Simulation summary

crystal	space group	case	functional	remark	result
MgCd2Se3	Imm2, no. 44	valence-band holes	HSE06 + spin-orbit coupling	-	S at carrier concentration 1e+18 cm⁻³ and T = 600 K 635 μV K⁻¹; S at carrier concentration 1e+19 cm⁻³ and T = 600 K 438 μV K⁻¹; S at carrier concentration 1e+20 cm⁻³ and T = 600 K 249 μV K⁻¹; S at carrier concentration 1e+21 cm⁻³ and T = 600 K 102 μV K⁻¹
TaPtSe5	Cmcm, no. 63	-	r2SCAN+rVV10	-	platinum 5d density of states at the Fermi energy per eV per platinum atom 0.11; tantalum 5d density of states at the Fermi energy per eV per tantalum atom 0.053; selenium 4p density of states at the Fermi energy per eV per selenium atom 0.23
Ta6SnSb	Pm-3	(100) surface, ending in Ta over Ta2Sn	r2SCAN	-	electron work function 3.6 eV
In5PAs2Sb2	C2/m, no. 12	shear strain of +6.75% between the [001] and [010] directions	HISS	-	DOS near EF (about ±0.2 eV) 0.335 states/eV per atom; strain energy per atom 8.474 meV/atom; shear stress σs 1.552 GPa
zincblende MgTe	-	Mg self-interstitial (Mg_i)	r2SCAN+rVV10 with HSE06 band edges	further charges may be stable	no-phonon line energy for hole trapping by the defect in charge state +1 2.47 eV; relaxation energy for hole capture in charge state +1 0.78 eV; luminescence peak if a centre of charge +1 captures a hole radiatively 1.70 eV; spectral width of the emission at room temperature (h⁺ capture, initial q = +1) 0.48 eV
Ca5P9	Fdd2, no. 43	-	r2SCAN	-	V/N 22 Å3/atom
BaMnOsO6	P312, no. 149	uud state	r2SCAN	-	highest spin magnetic moment among all atomic sites 2.620 Bohr magnetons
1L-BiOBr contacted by 1T-TaS2	-	-	r2SCAN+rVV10 with HSE06 band edges	this method failed a lab check: a barrier's change between two contacts, against spectra	Schottky barrier height for holes 2.722 eV
ScRu2P2	I4/mmm	-	MACE-MPA-0 (machine-learned potential)	-	E_f -0.9 eV/atom
InGaSb (In content 18.75%)–In0.1875Al0.8125As0.1875Sb0.8125 heterointerface on a (001) In0.1875Al0.8125As0.1875Sb0.8125 substrate	-	-	HSE06 + spin-orbit coupling	-	conduction band discontinuity ΔEc (positive if higher in In0.1875Al0.8125As0.1875Sb0.8125) 0.569 eV; valence band discontinuity ΔEv (positive if higher in In0.1875Ga0.8125Sb) 0.483 eV; calculated energy gap of In0.1875Ga0.8125Sb 0.404 eV
Sc4NiRu3	P4/mmm, no. 123	-	r2SCAN	-	NN Sc–Ru separation 2.75 Å; NN Sc–Ni separation 2.76 Å
CaZnSn	P6_3mc, no. 186	-	r2SCAN	-	G 41.3 GPa; modulus of elasticity in tension 98.0 GPa; Poisson's ratio 0.19; D_calc 5.26 g/cm3; modulus of hydrostatic compression 50.3 GPa; universal elastic anisotropy (AU) 0.32
cubic CuI(100) on a tetragonal CdSnAs2(100) substrate, coincidence cell 2	-	-	r2SCAN+rVV10	-	interfacial separation energy per unit area 0.89 J m-2; minimum atom–atom separation across the interface 2.31 Å
Zr4C2SbTe	P-6m2, no. 187	-	r2SCAN	-	G 73.5 GPa; modulus of elasticity in tension 188 GPa; Poisson's ratio 0.28; D_calc 7.30 g/cm3; modulus of hydrostatic compression 144 GPa; universal elastic anisotropy (AU) 0.74
δ-AuSn	P6_3/mmc, no. 194	+2.4% biaxial strain parallel to (0001)	r2SCAN	-	lowest optical-branch frequency at the BZ center (negative for an imaginary mode) 37.06 cm-1
wurtzite GaP	-	+1.5% (10-10) biaxial strain, out-of-plane dimension fixed	GFN1-xTB (tight binding)	-	strain energy per atom 5.097 meV/atom; ⟨σ∥⟩ (tension positive) 2.333 GPa
Ta5Ga2As	Fmmm, no. 69	-	r2SCAN	-	unscreened intraband plasma energy 2.97 eV; smallest principal Drude plasma energy ħω_p 2.28 eV; lowest plasmon frequency 20.72 eV; solar absorptance of an opaque sample 44 %; visible light transmittance of a 10 nm film 20 %; hyperbolic bandwidth 0.00 eV
CePd3As2	C2/m, no. 12	-	r2SCAN	-	magnetic moment 0.0 Bohr magnetons per atom
Ga5N3PAs	R3m, no. 160	-	PET-MAD-S 1.6 (machine-learned potential)	-	E_f -0.3 eV/atom
Rb2KSnF6	R-3m	-	r2SCAN	-	V/N 21 Å3/atom
MoZn2	Fd-3m, no. 227	-	r2SCAN	-	n(Mo 4d) per atom summed over filled states 5.7; Mo 4d-band center vs. EF (occupied states) -2.18 eV; n(Zn 3d) per atom summed over filled states 9.9; Zn 3d-band center vs. EF (occupied states) -7.75 eV
Zr4PbC3	P6_3/mmc, no. 194	(0001) surface plane	r2SCAN	-	surface energy γ 1.6 J m-2
Ag4Au4Bi	I4/mmm, no. 139	-	r2SCAN	-	n(Ag 4d) per atom summed over filled states 9.9; Ag 4d-band center vs. EF (occupied states) -4.73 eV; n(Au 5d) per atom summed over filled states 9.8; Au 5d-band center vs. EF (occupied states) -4.31 eV; n(Bi 6s) per atom summed over filled states 1.9; Bi 6s-band center vs. EF (occupied states) -11.09 eV
Ni2MnGa	I4/mmm, no. 139	-	r2SCAN	-	ε1 at 633 nm 0.77; Im(ε) at 633 nm 13
warwickite-type MgScO(BO3)	-	-	HSE06	-	calculated band gap 6.4 eV
Rb2CuNi3F12	R-3m, no. 166	-	HSE06	-	calculated band gap in one spin channel 5.78 eV
Sc3Pt4Al4	Immm, no. 71	-	r2SCAN	-	scandium 3d density of states at the Fermi energy per eV per scandium atom 0.99; platinum 5d density of states at the Fermi energy per eV per platinum atom 0.18; aluminum 3p density of states at the Fermi energy per eV per aluminum atom 0.40
Ag2BeGeSe4	I-4, no. 82	conduction electrons	r2SCAN + spin-orbit coupling	-	S at carrier concentration 1e+18 cm⁻³ and T = 300 K -251 μV K⁻¹; S at carrier concentration 1e+19 cm⁻³ and T = 300 K -95 μV K⁻¹; S at carrier concentration 1e+20 cm⁻³ and T = 300 K -64 μV K⁻¹
BaMn4O8	I4/m, no. 87	(110) surface plane, outermost layer a half-occupied layer of O, subsurface a half-occupied layer of Ba, a half-occupied layer of O and Mn	r2SCAN	-	outward relaxation of surface O atoms relative to the slab center -0.25 Å
C14H18N2OS	P-1, no. 2	-	r2SCAN+rVV10	-	energy above the hull (EAH) 169 meV/atom; energy of cohesion 4.70 eV/atom; D_calc 1.28 g/cm3
KGdS2	R-3m, no. 166	(11-20) surface plane, 8.1 Å thin film	r2SCAN	-	highest spin magnetic moment among all atomic sites 7.002 Bohr magnetons
Zr2As	I4/mmm, no. 139	-	r2SCAN	-	lowest optical-branch frequency at the BZ center (negative for an imaginary mode) 94.19 cm-1